At the BEEF-vdW level, TiTaCSe₂ (space group No. 156) shows a lowest ω_opt(Γ) (< 0 if imaginary) of 94.47 cm⁻¹.
According to PBEsol, In₆PAs₃Sb₂ (space group No. 115) has a lowest ω_opt(Γ) (< 0 if imaginary) of 32.32 cm⁻¹, a κl,avg (300 K) of 9.777 W/m·K, a κph(300 K) perpendicular to the c axis of 10.90 W/m·K, a c-axis component of the lattice thermal conductivity tensor at 300 K of 7.529 W/m·K and an average κL at 300 K (isotopically pure) of 9.806 W/m·K.
At the r2SCAN level, chalcopyrite silver gallium disulfide (space group No. 122) shows a lowest ω_opt(Γ) (< 0 if imaginary) of 34.43 cm⁻¹, a κl,avg (300 K) of 1.296 W/m·K and a κph(300 K) perpendicular to the c axis of 1.351 W/m·K. In the lab, it shows a thermal conductivity of 0.015 W/(cm K), or 1.5 W/(m K) (chalcopyrite) and a thermal conductivity of 1.5 W/(m K) (in the basal plane, 293 K).
According to PET-MAD-S 1.6 (machine-learned potential), B₆N₂P₂SbAs (space group No. 1) has a lowest ω_opt(Γ) (< 0 if imaginary) of 166.9 cm⁻¹.
According to HSE06, TiNbGe₄ (space group No. 22) has a lowest ω_opt(Γ) (< 0 if imaginary) of 99.50 cm⁻¹.
According to PBEsol, ordered Mg₀.₅Zn₀.₅InF₃ (space group No. 225) has a lowest ω_opt(Γ) (< 0 if imaginary) of 46.31 cm⁻¹, an average electronic part of the relative permittivity of 3.896, a long-wavelength refractive index n∞ averaged over polarisation directions of 1.974 and a refractive index difference ne − no of 0.000.
According to PBEsol, SrPtSeO₆ (space group No. 149) (with the lattice vectors of SrPtWO₆) has a lowest ω_opt(Γ) (< 0 if imaginary) of 112.1 cm⁻¹, an average electronic part of the relative permittivity of 5.135, a long-wavelength refractive index n∞ averaged over polarisation directions of 2.266 and a refractive index difference ne − no of -0.640.
At the PBEsol level, Rb₂TeO₃ (rubidium tellurite) (space group No. 150) ((0001) biaxial strain, ε = -0.75%) shows a lowest ω_opt(Γ) (< 0 if imaginary) of 58.39 cm⁻¹.
According to PBEsol, ZrMo₂N (space group No. 129) has a lowest ω_opt(Γ) (< 0 if imaginary) of 95.23 cm⁻¹.
According to LDA, IrPtSn₄ (space group No. 123) ((001) biaxial strain, ε = +1.6%) has a lowest ω_opt(Γ) (< 0 if imaginary) of 86.93 cm⁻¹.
At the BEEF-vdW level, YNbO4 (space group F-43m) shows a lowest ω_opt(Γ) (< 0 if imaginary) of 42.67 cm⁻¹.
At the PET-OMAD-S (machine-learned potential) level, TiW2CN2 (space group Amm2) shows a lowest ω_opt(Γ) (< 0 if imaginary) of 127.5 cm⁻¹.
According to r2SCAN, TaIrSi (space group No. 216) ((001) biaxial strain, ε = -0.75%) has a lowest ω_opt(Γ) (< 0 if imaginary) of 202.2 cm⁻¹, a κl,avg (300 K) of 50.10 W/m·K, a κph(300 K) perpendicular to the c axis of 50.60 W/m·K, a c-axis component of the lattice thermal conductivity tensor at 300 K of 49.10 W/m·K and an average κL at 300 K (isotopically pure) of 50.69 W/m·K.
At the PBEsol level, Ba4Au2BiP (space group Pmmm) shows a lowest ω_opt(Γ) (< 0 if imaginary) of 27.33 cm⁻¹.
At the MACE-MPA-0 (machine-learned potential) level, Zr4CoPd (space group P4/mmm) (on the lattice of Ti4CoPd) shows a lowest ω_opt(Γ) (< 0 if imaginary) of 101.9 cm⁻¹.
At the GFN1-xTB (tight binding) level, Ti₆SeO₅ (space group No. 189) ((101̄0) biaxial strain, ε = -1%) shows a lowest ω_opt(Γ) (< 0 if imaginary) of -50.63 cm⁻¹.
According to MACE-MPA-0 (machine-learned potential), NdMgPO (space group No. 166) has a lowest ω_opt(Γ) (< 0 if imaginary) of 85.60 cm⁻¹.
According to PET-MAD-S 1.6 (machine-learned potential), Rb₂HgF₆ (space group No. 225) has a lowest ω_opt(Γ) (< 0 if imaginary) of 74.48 cm⁻¹.
At the PBEsol level, ordered CaSe₀.₂₅Te₀.₇₅ (space group No. 65) (uniaxially strained by +3% along [010]) shows a lowest ω_opt(Γ) (< 0 if imaginary) of 59.11 cm⁻¹, an average electronic part of the relative permittivity of 6.592 and a long-wavelength refractive index n∞ averaged over polarisation directions of 2.567.
At the PBEsol level, Ba₂PCl (space group No. 166) shows a lowest ω_opt(Γ) (< 0 if imaginary) of 74.94 cm⁻¹, a κl,avg (300 K) of 1.957 W/m·K, a κph(300 K) perpendicular to the c axis of 2.438 W/m·K, a c-axis component of the lattice thermal conductivity tensor at 300 K of 0.996 W/m·K and an average κL at 300 K (isotopically pure) of 1.968 W/m·K.
According to PBEsol, TaNbCo4Al6 (space group I4/mmm) has a lowest ω_opt(Γ) (< 0 if imaginary) of 120.9 cm⁻¹.
According to r2SCAN, LiGaSSe (space group No. 24) ((010) biaxial strain, ε = -1%) has a lowest ω_opt(Γ) (< 0 if imaginary) of 90.67 cm⁻¹.
According to r2SCAN, CrMo₄ (space group No. 166) has a lowest ω_opt(Γ) (< 0 if imaginary) of 208.1 cm⁻¹.
According to PBEsol, NaAcPH (space group No. 129) has a lowest ω_opt(Γ) (< 0 if imaginary) of 77.74 cm⁻¹.